Calculated properties

Within r2SCAN meta-GGA, Ba2Pt5P (I4mm) is found to have a reflectivity (450 nm) of 46 %, a reflectivity (550 nm) of 48 %, a reflectivity (633 nm) of 50 % and a reflectivity (650 nm) of 49 %. Within r2SCAN meta-GGA, Y2RuGa4Ge2 (I4/mmm) is found to have a reflectivity (450 nm) of 43 %, a reflectivity (550 nm) of 47 %, a reflectivity (633 nm) of 48 % and a reflectivity (650 nm) of 48 %. Ga6Al7 (C2/m) was studied in r2SCAN meta-GGA, where its reflectivity (450 nm) equals 91 %, its reflectivity (550 nm) equals 90 %, its reflectivity (633 nm) equals 90 % and its reflectivity (650 nm) equals 90 %. orthorhombic Y4Pd3Cu (Pmm2, orthorhombic) was studied in r2SCAN meta-GGA, where its reflectivity (450 nm) equals 43 %, its reflectivity (550 nm) equals 52 %, its reflectivity (633 nm) equals 53 % and its reflectivity (650 nm) equals 53 %. ScAg4In (P6/mmm) was studied in r2SCAN meta-GGA, where its reflectivity (450 nm) equals 48 %, its reflectivity (550 nm) equals 40 %, its reflectivity (633 nm) equals 63 % and its reflectivity (650 nm) equals 66 %. rhombohedral Ca2Y2Pt3 (R-3m, rhombohedral) was studied in r2SCAN meta-GGA, where its reflectivity (450 nm) equals 50 %, its reflectivity (550 nm) equals 54 %, its reflectivity (633 nm) equals 48 % and its reflectivity (650 nm) equals 47 %. orthorhombic RhCu5Zn6 (Cmmm, orthorhombic) was studied in r2SCAN meta-GGA, where its reflectivity (450 nm) equals 50 %, its reflectivity (550 nm) equals 64 %, its reflectivity (633 nm) equals 74 % and its reflectivity (650 nm) equals 76 %. Within r2SCAN meta-GGA, tetragonal SrAg2Sn2 (I4/mmm, tetragonal) is found to have a reflectivity (450 nm) of 52 %, a reflectivity (550 nm) of 43 %, a reflectivity (633 nm) of 38 % and a reflectivity (650 nm) of 37 %. Within r2SCAN meta-GGA, orthorhombic CaCuSi2 (Cmcm, orthorhombic) is found to have a reflectivity (450 nm) of 46 %, a reflectivity (550 nm) of 45 %, a reflectivity (633 nm) of 46 % and a reflectivity (650 nm) of 45 %. trigonal Sc3PS2 (P-3m1, trigonal) was studied in r2SCAN meta-GGA, where its reflectivity (450 nm) equals 25 %, its reflectivity (550 nm) equals 17 %, its reflectivity (633 nm) equals 14 % and its reflectivity (650 nm) equals 16 %. Within r2SCAN meta-GGA, hexagonal EuZnSi (P6_3/mmc, hexagonal) is found to have a reflectivity (450 nm) of 36 %, a reflectivity (550 nm) of 42 %, a reflectivity (633 nm) of 45 % and a reflectivity (650 nm) of 46 %. Within r2SCAN meta-GGA, monoclinic Mg3Zn4Al2 (C2/m, monoclinic) is found to have a reflectivity (450 nm) of 78 %, a reflectivity (550 nm) of 80 %, a reflectivity (633 nm) of 79 % and a reflectivity (650 nm) of 79 %. tetragonal ordered Sr0.5Ca0.5GaN (P4mm, tetragonal) was studied in r2SCAN meta-GGA, where its reflectivity (450 nm) equals 20 %, its reflectivity (550 nm) equals 31 %, its reflectivity (633 nm) equals 43 % and its reflectivity (650 nm) equals 45 %. Within r2SCAN meta-GGA, Zr3C2O (C2/m) is found to have a reflectivity (450 nm) of 21 %, a reflectivity (550 nm) of 36 %, a reflectivity (633 nm) of 54 % and a reflectivity (650 nm) of 58 %. Mg3Rh3Ga2 (Immm) was studied in r2SCAN meta-GGA, where its reflectivity (450 nm) equals 47 %, its reflectivity (550 nm) equals 54 %, its reflectivity (633 nm) equals 56 % and its reflectivity (650 nm) equals 56 %. Within r2SCAN meta-GGA, tetragonal TiV2Rh9 (P4/mmm, tetragonal) is found to have a reflectivity (450 nm) of 75 %, a reflectivity (550 nm) of 76 %, a reflectivity (633 nm) of 71 % and a reflectivity (650 nm) of 70 %.